{"formula": "monoclinic CdCu₄O₅", "sg": "Cm, #8", "xc": "PET-OMat-S (machine-learned potential)", "volume of the conventional unit cell [Å³]": 246.8, "number of atoms in the cell": 20, "volume per atom [Å³]": 12.34}
{"formula": "orthorhombic Ti₅Si₄", "sg": "Pnma, #62", "xc": "GGA-PBEsol", "unit cell volume [Å³]": 532.4, "number of atoms in the cell": 36}
{"formula": "cubic ZrRuRhGa", "sg": "F4̄3m, #216", "xc": "r²SCAN", "volume of the conventional unit cell [Å³]": 245.9, "number of atoms in the cell": 16}
{"formula": "KCu2TaS4", "sg": "Ama2", "xc": "r²SCAN", "conventional cell volume [Å³]": 758.1, "number of formula units Z": 4}
{"formula": "trigonal Y₃Si₂I", "sg": "P3̄m1, #164", "xc": "GGA-PBEsol", "unit cell volume [Å³]": 157.2, "number of atoms in the cell": 6}
{"formula": "orthorhombic ordered Ge₀.₇₅Si₀.₂₅", "sg": "Pmc2₁, #26", "xc": "GGA-PBEsol", "unit cell volume (8 atoms) [Å³]": 177.1, "volume per atom [Å³]": 22.13}
{"formula": "monoclinic Sb₃N₅", "sg": "C2/c, #15", "xc": "r²SCAN", "cell volume V [Å³]": 549.8, "number of formula units Z": 4, "volume per atom [Å³]": 17.18}
{"formula": "RhGe2", "sg": "Fm-3m", "xc": "AM05", "volume of the conventional unit cell [Å³]": 200.9, "number of formula units Z": 4, "volume per atom [Å³]": 16.74}
{"formula": "monoclinic Mn(NH₃)₂F₂", "sg": "C2/m, #12", "xc": "r2SCAN+U+rVV10", "volume of the unit cell [Å³]": 179.1, "number of atoms in the cell": 22}
{"formula": "tetragonal Cu₅Zn₄Sn", "sg": "P4/mmm, #123", "xc": "r2SCAN+D3(BJ)", "unit cell volume [Å³]": 132.4, "number of atoms in the cell": 10, "volume per atom [Å³]": 13.24}
{"formula": "orthorhombic In", "sg": "Cmce, #64", "xc": "MACE-MPA-0 (machine-learned potential)", "remark": "doubtful: it relaxed to a cell whose proportions differ from the given one's by over 8%", "volume of the unit cell [Å³]": 240.8, "number of atoms in the cell": 8}
{"formula": "orthorhombic TiV₃", "sg": "Cmmm, #65", "xc": "GGA-PBEsol", "unit cell volume [Å³]": 110.3, "number of atoms in the cell": 8}